According to r²SCAN+U, TlFe(CO₃)₂ in R3̄ has an average Bader charge of Tl of 0.87 e, an average Bader charge of Fe of 2.04 e, an average Bader charge of C of 2.38 e and an average Bader charge of O of -1.28 e. At the r²SCAN level, CrWN₂ in Amm2 shows an average Bader charge of Cr of 1.22 e, an average Bader charge of W of 1.87 e and an average Bader charge of N of -1.54 e. According to r²SCAN, VCrRu in Amm2 has an average Bader charge of V of 0.91 e, an average Bader charge of Cr of 0.26 e and an average Bader charge of Ru of -1.17 e. According to r²SCAN+rVV10, La₄SiSbN in Cmcm has an average Bader charge of La of 1.41 e, an average Bader charge of Si of -2.04 e, an average Bader charge of Sb of -1.84 e and an average Bader charge of N of -1.77 e. According to r²SCAN, CaTaAsO₆ in P3̄1c has an average Bader charge of Ca of 1.68 e, an average Bader charge of Ta of 3.02 e, an average Bader charge of As of 2.89 e and an average Bader charge of O of -1.26 e. At the r²SCAN+rVV10 level, Ba₂BiInTe₅ in Cmc2₁ shows an average Bader charge of Ba of 1.42 e, an average Bader charge of Bi of 0.84 e, an average Bader charge of In of 0.78 e and an average Bader charge of Te of -0.89 e. At the r²SCAN+U level, Fe₂GaO₄ in C2/c shows an average Bader charge of Fe of 1.71 e, an average Bader charge of Ga of 1.93 e and an average Bader charge of O of -1.34 e. At the r²SCAN level, ScTa2NbC4 in P2/m shows an average Bader charge of Sc of 1.71 e, an average Bader charge of Ta of 2.06 e, an average Bader charge of Nb of 1.87 e and an average Bader charge of C of -1.92 e. According to r²SCAN+rVV10, C26H38CuN4O8 in P1 has an average Bader charge of N of -1.33 e, an average Bader charge of H of 0.05 e, an average Bader charge of Cu of 1.21 e, an average Bader charge of C of 0.47 e and an average Bader charge of O of -1.24 e. At the r²SCAN level, Sc4CSb2N in P-3m1 shows an average Bader charge of Sc of 1.62 e, an average Bader charge of C of -2.25 e, an average Bader charge of Sb of -1.09 e and an average Bader charge of N of -2.05 e. At the r²SCAN level, FeNi in Pnma shows an average Bader charge of Fe of 0.34 e and an average Bader charge of Ni of -0.34 e. According to r²SCAN, PdRu2O6 in P321 has an average Bader charge of Pd of 1.43 e, an average Bader charge of Ru of 1.95 e and an average Bader charge of O of -0.89 e. According to r²SCAN, Co₃Pt₂Ga₈ in Cmmm has an average Bader charge of Co of -0.45 e, an average Bader charge of Pt of -1.24 e and an average Bader charge of Ga of 0.48 e. At the r²SCAN level, Dy₇Co₄InGe₁₂ in P4/m shows an average Bader charge of Dy of 1.52 e, an average Bader charge of Co of -0.49 e, an average Bader charge of In of -0.48 e and an average Bader charge of Ge of -0.68 e. At the r²SCAN level, Pb5Cu(SeO3)4Cl4 in C2/c shows an average Bader charge of Pb of 1.47 e, an average Bader charge of Cu of 1.23 e, an average Bader charge of Se of 2.04 e, an average Bader charge of Cl of -0.72 e and an average Bader charge of O of -1.15 e. At the r²SCAN level, Pd₃Bi₂S₂ in I2₁3 shows an average Bader charge of Pd of -0.09 e, an average Bader charge of Bi of 0.68 e and an average Bader charge of S of -0.54 e. According to r²SCAN, Nb₅Ga₂Sb in I4/mcm has an average Bader charge of Nb of 0.66 e, an average Bader charge of Ga of -0.99 e and an average Bader charge of Sb of -1.30 e. According to r²SCAN, ScPt₆Zn₅ in Cmmm has an average Bader charge of Sc of 1.69 e, an average Bader charge of Pt of -0.79 e and an average Bader charge of Zn of 0.62 e. According to r²SCAN, Zr7Ni3 in P63mc has an average Bader charge of Zr of 0.89 e and an average Bader charge of Ni of -2.08 e. At the r²SCAN+rVV10 level, BaPaZnP₃ in P2₁/m shows an average Bader charge of Ba of 1.40 e, an average Bader charge of Pa of 2.00 e, an average Bader charge of Zn of 0.53 e and an average Bader charge of P of -1.31 e. At the r²SCAN+rVV10 level, AgIn4SnSe8 in R3m shows an average Bader charge of Ag of 0.35 e, an average Bader charge of In of 1.21 e, an average Bader charge of Sn of 1.19 e and an average Bader charge of Se of -0.80 e. According to r²SCAN, Ba₄SrPa₃O₁₂ in Im3̄m has an average Bader charge of Ba of 1.60 e, an average Bader charge of Sr of 1.58 e, an average Bader charge of Pa of 2.79 e and an average Bader charge of O of -1.36 e. At the r²SCAN+rVV10 level, Sr₂MgAu₃Sb₄ in P4̄m2 shows an average Bader charge of Sr of 1.47 e, an average Bader charge of Mg of 1.57 e, an average Bader charge of Au of -0.85 e and an average Bader charge of Sb of -0.49 e. At the r²SCAN level, CsClF₄ in I4/mcm shows an average Bader charge of Cs of 0.96 e, an average Bader charge of Cl of 1.22 e and an average Bader charge of F of -0.54 e. According to r²SCAN+U, TiVO4 in P2/c has an average Bader charge of Ti of 2.40 e, an average Bader charge of V of 2.25 e and an average Bader charge of O of -1.16 e. According to r²SCAN+rVV10, KYGeS₄ in P2₁ has an average Bader charge of K of 0.85 e, an average Bader charge of Y of 2.05 e, an average Bader charge of Ge of 1.40 e and an average Bader charge of S of -1.08 e. According to r²SCAN, AgTeO₄ in P1̄ has an average Bader charge of Ag of 1.08 e, an average Bader charge of Te of 3.44 e and an average Bader charge of O of -1.13 e. According to r²SCAN, Ti₂FeRh in Fm3̄m has an average Bader charge of Ti of 1.37 e, an average Bader charge of Fe of -0.85 e and an average Bader charge of Rh of -1.88 e. At the r²SCAN level, Hf₄RhAu in P4/mmm shows an average Bader charge of Hf of 0.79 e, an average Bader charge of Rh of -1.68 e and an average Bader charge of Au of -1.47 e. At the r²SCAN level, CaBiIn₂O₆ in R3 shows an average Bader charge of Ca of 1.61 e, an average Bader charge of Bi of 2.14 e, an average Bader charge of In of 1.94 e and an average Bader charge of O of -1.27 e. At the r²SCAN level, Sr5CaZn6 in Cmmm shows an average Bader charge of Sr of 1.23 e, an average Bader charge of Ca of 1.29 e and an average Bader charge of Zn of -1.24 e. According to r²SCAN+rVV10, C₇H₄CoO₂S in C2/c has an average Bader charge of Co of 1.18 e, an average Bader charge of H of 0.06 e, an average Bader charge of C of 0.20 e, an average Bader charge of O of -1.25 e and an average Bader charge of S of -0.34 e.